DFT results

- SnTaO₄ (C2/c, No. 15): DFT (r2SCAN) conventional cell volume 613.9 Å³, number of formula units Z 8, volume per atom 12.79 Å³
- Au₃Ge₂Si₃P₆ (I4̄3m, No. 217): DFT (r2SCAN) unit-cell volume 1048 Å³, number of formula units Z 4